At the GGA-PBEsol level, CrGe (space group P213) (+1.5% biaxial strain in the (001) plane, other dimensions held) shows a wavenumber of the lowest-lying optical phonon at the Brillouin zone centre (negative if imaginary) of 127.5 1/cm.
According to r²SCAN, SrCu2O2 (space group I41/amd) has a wavenumber of the lowest-lying optical phonon at the Brillouin zone centre (negative if imaginary) of 49.69 1/cm, a direction-averaged lattice contribution to the thermal conductivity at room temperature of 2.860 W m-1 K-1, a 300 K lattice thermal conductivity (LTC) transverse to the c axis of 2.684 W m-1 K-1, a κ<sub>L</sub>,c(300 K) of 3.213 W m-1 K-1 and an isotropic average of the lattice thermal conductivity tensor at room temperature in the absence of isotopic disorder of 2.875 W m-1 K-1.